DFT results

silver indium tungstate (space group P2/c, no. 13), at 600 kelvin
functional: DFT (r2SCAN)
κ_ph: 1.4 W/m-K
isotope-pure lattice thermal conductivity (LTC): 1.4 W/m-K
κ_lat (grain size 100 nm): 1.3 W/m-K
phonon thermal diffusivity: 0.47 mm²/s
constant-volume heat capacity: 3.02 MJ/(m³ K)
anharmonic phonon linewidth as a percentage of phonon frequency (weighted by heat capacity): 5.0